First-principles data

| Crystal | Symmetry | System | Functional | Remark | Result |
|---|---|---|---|---|---|
| Sc3YO6 | P21/m, no. 11 | V_O center, site 2e at 0.47 0.25 0.1 | r²SCAN with HSE06 band edges | further charges may be stable | zero-phonon line energy E_ZPL for capture of a hole by the defect with charge +1 3.30 eV; Franck–Condon shift for hole capture at charge +1 1.08 eV; mean phonon energy E_ph for capture of a hole by the +1 charge state 56 meV; lower-bound estimate of the Huang–Rhys parameter S for hole trapping in charge state +1 19.2; classical activation barrier to radiationless hole capture at a centre of charge +1 1.15 eV; PL peak position for radiative hole capture by the +1 charge state 2.22 eV |
| Nb3Ba4O10 | I4/mmm, no. 139 | - | r2SCAN | - | bulk modulus B 149 GPa |
| Sc2Co3Ge | P63/mmc | - | r2SCAN | - | magnetization M 0.59 μ_B/atom |
| Rb2NiO2 | I4/mmm | - | r²SCAN+rVV10 | - | bulk modulus B 32 GPa |
| Sn2Ag2Te3 | P21/c, no. 14 | - | r²SCAN+rVV10 | - | elastic modulus c11 57.7 GPa; elastic modulus c12 23.5 GPa; elastic modulus c13 18.8 GPa; elastic modulus c22 71.6 GPa; elastic modulus c23 44.5 GPa; elastic modulus c33 41.6 GPa |
| ScPtRa2O6 | Fm-3m, no. 225 | - | r2SCAN | - | average Bader volume of Ra 23.5 Å^3; average Bader volume of Pt 11.7 Å^3; average Bader volume of Sc 8.4 Å^3; average Bader volume of O 12.3 Å^3 |
| Pd5B | Cm, no. 8 | - | r2SCAN | - | average interband contribution to Im(ε) in the 800–2500 nm range 50 |
| β-Ga2Se3 | Cc, no. 9 | Se_Ga center, site 4a at 0.03 0.25 0.5, in the growth that favours it most | r²SCAN with HSE06 band edges | - | E_form at the VBM (q = +3) 0.65 eV; E_form at the VBM (q = +1) 0.92 eV; E_form at the VBM (q = 0) 1.27 eV; E_form at the VBM (q = -1) 2.08 eV; E_form at the VBM (q = -2) 3.93 eV |
| InAg3 | Pmmn, no. 59 | - | r2SCAN | - | heat of formation -0.06 eV per atom |
| hydroxyl topaz (Al2SiO6H2) | Pnma, no. 62 | - | PBE+D3 | - | theoretical minimum direct energy gap 5.35 eV |
| YN(100) deposited on HoN(100) | - | - | r²SCAN+rVV10 | - | work of interfacial separation 2.74 J/m2; shortest interatomic distance across the interface 2.44 Å; interface dipole potential step ΔV -0.0950 eV |
| YbBO3 | R-3c, no. 167 | - | r2SCAN | - | m_h (∥ ab) 3.1 m0; m_h* (∥ c) 6.7 m0 |
| Fm-3m Ca(111) on P63/mmc Ti3Al(0001) | - | - | r²SCAN+rVV10 | - | work of interfacial separation 2.19 J/m2; shortest interatomic distance across the interface 2.97 Å; work function of Ca minus that of Ti3Al -1.14 eV |
| Ga6PdRh5 | Immm, no. 71 | - | r2SCAN | - | N_4d(E_F) of Rh in states/(eV·Rh atom) 0.66; N_4d(E_F) of Pd in states/(eV·Pd atom) 0.40; N_4s(E_F) of Ga in states/(eV·Ga atom) 0.074; N_4p(E_F) of Ga in states/(eV·Ga atom) 0.24 |
| Ba2Sb2O5 | Pnma, no. 62 | - | HSE06 | - | theoretical band-gap energy 3.38 eV |
| Fe2NiPt3 | Cmmm | - | r2SCAN | - | principal EFG component V_zz at the Fe site 0.63 ×10²¹ V/m²; principal EFG component V_zz at the Ni site -0.94 ×10²¹ V/m²; η_Q(Ni) 0.71; absolute value of the nuclear quadrupole coupling constant of nickel 3.67 MHz; max. NQR freq. (Ni) 1.98 MHz |